Calculated properties

compound	symmetry	functional	result
monoclinic Bi$_2$InS$_4$Cl	C2/m, No. 12	r2SCAN+rVV10	unit cell volume (Z = 2) 371.4 Å³; volume per atom 23.21 Å³
PtB	R-3m	r²SCAN	unit cell volume (hexagonal axes) 139.7 Å³; number of formula units Z 6
tetragonal Ac$_4$Ag$_4$O$_4$SeS$_3$	I4mm, No. 107	r²SCAN	unit cell volume 652.8 Å³; number of formula units Z 2
tetragonal Pb$_2$ZnF$_6$	I4/mmm, No. 139	r²SCAN	unit cell volume 247.3 Å³; number of atoms in the cell 18